Calculated properties

At the r²SCAN+rVV10 level, BiCa$_{2}$K$_{2}$P [P4mm] shows an electron effective mass for density of states calculations of 0.26 mₑ, a N$_{C}$ (300 K) of 3.3e+18 cm^-3, a splitting between the lowest and second-lowest conduction bands of 0.98 eV, a hole eff. mass of 1.8 mₑ, a hole DOS mass m$_{dh}$ of 10 mₑ and an effective density of states in the valence band at room temperature of 8.3e+20 cm^-3.
At the r²SCAN+rVV10 level, the random-alloy phase of Hg$_{x}$V$_{1-x}$Se (x = 0.733) [F-43m] shows a volume of 27.7 Å^3/atom.
According to r2SCAN meta-GGA, K2ZrCl3F3 [P-3] has an incompressibility of 14 GPa.
At the r2SCAN meta-GGA level, Pt$_{7}$Ba$_{3}$B$_{2}$ [R-3m] shows a η of the EFG at B of 0.00.